Calculated properties

When Ga1 Ir2 Sc3 (P4/mmm) is calculated with r2SCAN, the unit-cell volume is 103.3 Å³, the number of formula units Z is 1 and the volume per atom is 17.22 Å³.
We ran r2SCAN on chalcopyrite GaAlAs₂ (I4̄2d) and found that its unit cell volume is 365.1 Å³, its number of formula units Z is 4 and its volume per atom is 22.82 Å³.
We ran PBEsol on Au2 Ge2 La1 Y1 (Imm2) and found that its cell volume (Z = 4) is 527.5 Å³.
When Sb2O5 (C2/c) is calculated with r2SCAN, the cell volume is 322.8 Å³ and the number of atoms in the cell is 28.
When Ir2 La1 Si1 Sn1 (I4mm) is calculated with PET-OMat-S (machine-learned potential), the unit-cell volume is 200.5 Å³ and the number of atoms in the cell is 10.
We ran HSE06 on alpha-vanadium pentoxide (Pmmn) (remark: doubtful: it relaxed to a cell whose proportions differ from the given one's by over 8%) and found that its unit cell volume (Z = 2) is 189.4 Å³ and its volume per atom is 13.53 Å³.
When Cu1 Hf1 Nb7 O21 Ru1 (P1) is calculated with r2SCAN, the cell volume V (Z = 1) is 343.8 Å³.
When LaNi2P2 (I4/mmm) is calculated with MACE-MPA-0 (machine-learned potential), the unit cell volume is 152.9 Å³, the number of formula units Z is 2 and the volume per atom is 15.29 Å³.
We ran HSE06 on WSi (Amm2) and found that its unit cell volume is 58.76 Å³ and its number of atoms in the cell is 4.
When H4 Mg4 P3 Ra4 Sb1 (P3m1) is calculated with r2SCAN, the unit-cell volume is 384.1 Å³ and the number of atoms in the cell is 16.
When Ge1 Hf1 In2 O7 (Cm) is calculated with PBEsol, the unit cell volume (22 atoms) is 308.5 Å³.
When Ba3 In2 O9 Os1 (Immm) is calculated with r2SCAN, the unit-cell volume (60 atoms) is 863.4 Å³.